DFT results

According to DFT (r2SCAN), LaRu$_2$Sn$_2$ [I4/mmm, #139] has a density of states at the Fermi level of 0.47 per eV per atom.
According to DFT (r2SCAN), PdPt$_3$Zn$_4$ [I4/mmm, #139] has a density of states at the Fermi level of 0.19 per eV per atom.
At the r2SCAN+rVV10 level, Y$_5$SnSe$_5$ [C2/m, #12] shows a density of states at the Fermi level of 0.20 per eV per atom.
According to DFT (r2SCAN), Y4GaTeS2 [P2/m] has a density of states at the Fermi level of 0.41 per eV per atom.